Simulation summary

We ran r2SCAN0 on RbCdYBr6 (space group P312) and found that its unit-cell volume (9 atoms) is 341.1 Å³ and its volume per atom is 37.90 Å³.
We ran r2SCAN on Pd9Ge2Bi (space group P4/mmm, no. 123) and found that its volume of the unit cell (12 atoms) is 187.3 Å³ and its volume per atom is 15.61 Å³.
We ran PBEsol on YHf2C3 (space group P-3m1, no. 164) and found that its unit cell volume is 79.52 Å³ and its number of atoms in the cell is 6.
We ran B1WC on Sr2CN2H2 (space group P-3m1) and found that its unit cell volume (7 atoms) is 115.7 Å³.
We ran MS1 on Zr6AlGa2N3 (space group C2/m, no. 12) and found that its cell volume V is 388.2 Å³ and its number of atoms in the cell is 24.
We ran Stillinger-Weber (force field) on HgZn5S4Te2 (space group R3) and found that its volume of the unit cell (hexagonal axes) is 853.4 Å³, its number of formula units Z is 3 and its volume per atom is 23.71 Å³.
When C4H12F4O2Se2Sn2 (space group P-1) is calculated with MACE-MPA-0+D3(BJ) (machine-learned potential), the unit cell volume is 346.4 Å³, the number of atoms in the cell is 26 and the volume per atom is 13.32 Å³.
When SnGe2Te3 (space group Cm, no. 8) is calculated with PBE, the conventional cell volume (Z = 2) is 360.7 Å³.